Simulation summary

Crystal  Space group  System  Theory  Remark  Result
B-tantalum pentoxide  -  substitutional Mn on the Ta site  HSE  -  zero phonon line (electron capture at charge -1) 2.38 eV; relaxation energy (electron capture at charge -1) 1.26 eV; mean phonon energy (electron capture at charge -1) 89 meV; lower bound on the Huang Rhys factor (electron capture at charge -1) 14.1; classical barrier to nonradiative capture (electron capture at charge -1) 0.25 eV; emission peak if radiative (electron capture at charge -1) 1.13 eV
Au4In3Sn3Sb2  R3m  -  optB88-vdW  doubtful: it includes the strain energy of another functional's geometry  formation energy 0.0 eV per atom
HfScSb2  R-3m, #166  -  r²SCAN  -  quadrupole coupling size (Hf) 281 MHz; highest NQR line (Hf) 60.3 MHz; field gradient Vzz (Sb) -0.50 ×10²¹ V/m²; field gradient's asymmetry (Sb) 0.00; quadrupole coupling size (Sb) 6.55 MHz; highest NQR line (Sb) 1.97 MHz
Ca3IrC3N3  P63/m, #176  -  r2SCAN shifted to the HSE06 gap  -  calculated onset above band gap 0.87 eV; onset of direct absorption at 10 per μm 2.58 eV; direct absorption at 589 nm 0.74 per μm; efficiency of an ideal solar cell 0.5 μm thick by direct absorption 13.6 %
(1 0 1)-oriented Bi4Ba10O3 surface  I4/mmm, #139  terminated by a half layer of BaO over Ba, BaO and Ba  r2SCAN+rVV10  -  work function 2.5 eV
Re2ThRb2N6  C2/m, #12  -  r2SCAN shifted to the HSE06 gap  -  refractive index at 589 nm (nearly perpendicular to the ab plane) 2.17; refractive index at 589 nm (at 5° from a) 2.62; refractive index at 589 nm (along b) 2.64
Au4HfLi  C2/m, #12  -  r²SCAN  -  bulk modulus 113 GPa
Mg14CuCaO16  P4/mmm, #123  -  r²SCAN  -  energy above hull 55 meV/atom; cohesive energy 5.15 eV/atom; density 3.77 g/cm³
Mn4NbTi3  Pmmm, #47  shear strain of +6.75% between the [010] and [100] directions  r²SCAN  -  density of states within about 0.2 eV of the Fermi level 0.954 states/eV per atom; energy relative to the unstrained cell 10.81 meV/atom; shear stress 3.930 GPa
SrAgP(10-10) (P63/mmc) on top of GaAs(111)B (F-43m), coincidence cell 2  -  -  r2SCAN+rVV10  -  work of separation 0.804 J/m²; shortest distance across 2.24 Å; interface dipole -1.05 eV
GaAu3La4  Pmm2, #25  -  r²SCAN  -  colour CIELAB (L*) 81; colour CIELAB (a*) -3; colour CIELAB (b*) 10; colour CIELAB (C*) 10
LiNbF6 (lithium hexafluoroniobate)  R-3, #148  (01-12) facet  HSE06, with the vacuum from r2SCAN+rVV10  -  surface ionisation energy by HSE06 12.05 eV; surface electron affinity by HSE06 at the most stable face 4.44 eV
AgMgCa2  P4/mmm, #123  -  r²SCAN  -  nearest neighbours (Ca–Ag) 3.20 Å; nearest neighbours (Ca–Mg) 3.45 Å
CdSe (cadmium selenide)  P63mc, #186  (10-10) facet, terminated by CdSe over Cd2Se2  r2SCAN+rVV10  -  surface energy 0.5 J/m²
Pb2O3 (lead sesquioxide)  Pnma, #62  (0 0 1) facet, 8.8 Å slab  HISS  -  calculated band gap 2.2 eV
Mg7Ca2Ba3  R-3m, #166  -  r²SCAN  -  mean Bader basin volume (Ba) 35.7 Å³; mean Bader basin volume (Ca) 20.5 Å³; mean Bader basin volume (Mg) 39.4 Å³